Computed values

Ru2ZrY (P4/mmm, tetragonal), Co at infinite dilution by r2SCAN meta-GGA → Co solution energy E_sol 0.31 eV, solution enthalpy ΔH_sol of Co at the solid solubility limit 0.39 eV, change in crystal volume on incorporating a single cobalt impurity -0.6 Å^3